## MgBeSn2As4 (I-4), Ge on As's site
r2SCAN+rVV10, against HSE06's band edges results
acceptor CTL w.r.t. VBM: 0.54 eV
ionization energy of the deepest defect level, measured from the nearer band edge: 0.54 eV

## rhombohedral HfAg2TeO6 (R3), La at the Hf position (LaHf)
r2SCAN, against HSE06's band edges results
acceptor CTL w.r.t. VBM: 1.22 eV
ionization energy of the deepest defect level, measured from the nearer band edge: 1.13 eV